According to GGA-PBE, C11b HfPd2 has a unit cell volume (Z = 2) of 103.1 Å³.
At the SevenNet-l3i5 (machine-learned potential) level, HfNi4S4 (I-42m) shows a cell volume (18 atoms) of 296.7 Å³.
At the HSE level, Ca2GeO4 (Pnma, orthorhombic) shows a unit cell volume (28 atoms) of 406.8 Å³.
At the HSE level, Sr6Ca2N4Se (R3m, rhombohedral) shows a volume of the conventional unit cell (hexagonal axes) of 1042 Å³ and a number of atoms in the cell of 39.
According to GGA-PBEsol, Ca2Sb2O2Se3 (C2/m, monoclinic) has a volume of the unit cell of 384.1 Å³ and a number of formula units Z of 2.
At the GGA-PBEsol level, Sn3GeO8 (Immm, orthorhombic) shows a unit-cell volume of 276.3 Å³ and a number of formula units Z of 2.
According to r²SCAN, MgAl2Te4 (Ama2, orthorhombic) has a conventional cell volume (Z = 4) of 921.6 Å³.
According to PET-OMAD-S (machine-learned potential), 4H-SiC (P63mc) has a conventional cell volume of 82.81 Å³ and a number of atoms in the cell of 8.